Computed values

Ag4BC (P4/mmm) | OFR2 | unit cell volume (6 atoms) 86.20 Å³
Ca2AgN (Cmcm, No. 63) | vdW-DF-C09 | volume of the unit cell 312.9 Å³ | number of formula units Z 4
Ti5Fe4In (P4/mmm, No. 123) | r2SCAN | unit cell volume (Z = 1) 147.2 Å³ | volume per atom 14.72 Å³
LiCa2Br5 (Cmcm, No. 63) | r²SCAN+rVV10 | cell volume (32 atoms) 1046 Å³
V5Re5O24 (C2, No. 5) | HSE06 | unit cell volume 1112 Å³ | number of formula units Z 2
Hf4CoP (I422, No. 97) | HISS | conventional cell volume (Z = 2) 211.2 Å³
ZrS2 (C2/m, No. 12) | r²SCAN+D3(BJ) | unit-cell volume 407.2 Å³ | number of atoms in the cell 18 | volume per atom 22.62 Å³
NbRuSi2 (Pnma, No. 62) | r2SCAN | volume of the unit cell (48 atoms) 685.4 Å³
MgLa2P2 (P4/mbm, No. 127) | PBEsol | volume of the unit cell 233.7 Å³ | number of atoms in the cell 10
YCoGa (C2/m) | r2SCAN | unit-cell volume (Z = 4) 225.4 Å³
Rb2PbO3 (Cmc2_1, No. 36) | HSE06+D3 | cell volume V (Z = 4) 467.5 Å³
Na9PTe3 (Pm-3m) | r2SCAN | unit cell volume 372.8 Å³ | number of formula units Z 1 | volume per atom 28.68 Å³
KSc24Te27 (P-62m, No. 189) | r²SCAN+rVV10 | unit-cell volume 1439 Å³ | number of formula units Z 1 | volume per atom 27.68 Å³
Ta3NiSi4 (Pm, No. 6) | PET-OMat-S (machine-learned potential) | cell volume 117.7 Å³ | number of atoms in the cell 8
Ta2NbSn3Se6 (P-62m, No. 189) | HSE12s | volume of the conventional unit cell (Z = 1) 280.7 Å³ | volume per atom 23.39 Å³
Nb3Cu2Tl2 (P4/mmm, No. 123) | r²SCAN+U | cell volume 135.3 Å³ | number of formula units Z 1 | volume per atom 19.33 Å³